Computed values

formula	space group	theory	max. Stoner factor
Mg2Ir6B	#225	linear response in LDA	0.37